Calculated properties

According to Stillinger-Weber (force field), cadmium telluride has a volume of the conventional unit cell of 271.8 Å³ and a number of atoms in the cell of 8.
According to PBEsol, AgNi$_2$Sc$_3$ in P4/mmm, No. 123 has a unit cell volume (6 atoms) of 99.46 Å³ and a volume per atom of 16.58 Å³.
At the SevenNet-l3i5 (machine-learned potential) level, Ti3Ga5 in Pmmm shows a unit cell volume of 126.9 Å³ and a number of formula units Z of 1.
At the SevenNet-l3i5+D3(BJ) (machine-learned potential) level, SiGe$_5$N$_8$ in Pm, No. 6 shows a unit-cell volume of 169.6 Å³ and a number of atoms in the cell of 14.
According to MACE-MPA-0 (machine-learned potential), TaAlS$_4$ in Cmmm, No. 65 has a unit cell volume of 247.9 Å³ and a number of atoms in the cell of 12.
According to PBEsol, Zn3Mg in P63/mmc has a volume of the conventional unit cell (8 atoms) of 123.6 Å³ and a volume per atom of 15.45 Å³.
According to PBE, Fe$_4$Pr$_{13}$Mg$_7$ in R3m, No. 160 has a unit-cell volume (hexagonal axes, Z = 3) of 2010 Å³.
At the r²SCAN+U+rVV10 level, GaCo$_2$BiO$_5$ in Aem2, No. 39 shows a unit cell volume of 413.3 Å³, a number of formula units Z of 4 and a volume per atom of 11.48 Å³.
According to r²SCAN+U+rVV10, Tl3CrBr6 in P21/c has a conventional cell volume of 628.0 Å³, a number of formula units Z of 2 and a volume per atom of 31.40 Å³.
According to MACE-MPA-0 (machine-learned potential), ZnMgS$_2$ in I4$_1$/amd, No. 141 has a volume of the conventional unit cell (16 atoms) of 273.9 Å³.
According to r2SCAN, O3-potassium chromium disulfide has a cell volume V (hexagonal axes) of 245.0 Å³ and a number of atoms in the cell of 12.
According to rVV10, Ga2SeS in Cm has a volume of the conventional unit cell of 384.2 Å³, a number of formula units Z of 4 and a volume per atom of 24.01 Å³.
At the PBEsol level, scandium niobate in C2/m, No. 12 shows a volume of the unit cell (24 atoms) of 326.3 Å³.
According to LDA, NiRuTi$_2$Si$_2$ in R$\bar{3}$m, No. 166 has a unit cell volume (hexagonal axes) of 266.1 Å³ and a number of formula units Z of 3.
At the r2SCAN level, GaZr in I4$_1$/amd, No. 141 shows a volume of the conventional unit cell of 307.2 Å³ and a number of formula units Z of 8.
According to LDA, iron palladium in Pm$\bar{3}$m, No. 221 (remark: not the ground state) has a conventional cell volume (Z = 1) of 26.09 Å³ and a volume per atom of 13.04 Å³.